Calculated properties

r2SCAN+U+rVV10 run on trigonal MnCl2 (manganese(II) chloride) (#164) finished: energy offset ΔE to the next same-spin valence band = 0.00 eV
r2SCAN+rVV10 run on rhombohedral Cl6KNa2Ru (#146) finished: energy offset ΔE to the next same-spin valence band = 0.01 eV
r2SCAN run on rhombohedral MnO6PbTl2 (#146) finished: energy offset ΔE to the next same-spin valence band = 0.11 eV
r2SCAN run on trigonal AcErNpO6 (#163) finished: energy offset ΔE to the next same-spin valence band = 0.00 eV, energy separation between the spin-up and spin-down valence-band maxima = 0.70 eV
r2SCAN+U run on orthorhombic AlO22Sr2V11 (#38) finished: energy offset ΔE to the next same-spin valence band = 0.00 eV
r2SCAN run on NaGdSiS4 (P21) finished: energy offset ΔE to the next same-spin valence band = 0.03 eV
r2SCAN run on monoclinic InNa2S4Ti (#10) finished: energy offset ΔE to the next same-spin valence band = 0.15 eV
r2SCAN+U run on monoclinic MoO6Sr2Y (#12) finished: energy offset ΔE to the next same-spin valence band = 1.64 eV
r2SCAN+U+rVV10 run on rhombohedral Br8In3MnTl3 (#166) finished: energy offset ΔE to the next same-spin valence band = 0.00 eV
r2SCAN+rVV10 run on cubic FeC4PH12Br4 (#216) finished: energy offset ΔE to the next same-spin valence band = 0.00 eV
r2SCAN+rVV10 run on monoclinic ClMnSbSe2 (#12) finished: energy offset ΔE to the next same-spin valence band = 0.03 eV
r2SCAN run on monoclinic CuLi3Np2Se6 (#12) finished: energy offset ΔE to the next same-spin valence band = 0.00 eV
r2SCAN+rVV10 run on orthorhombic rhodium hexafluoride finished: energy offset ΔE to the next same-spin valence band = 0.00 eV
r2SCAN+U run on Cu2MnZr8(PO4)12 (P-1) finished: energy offset ΔE to the next same-spin valence band = 0.00 eV, energy separation between the spin-up and spin-down valence-band maxima = 0.00 eV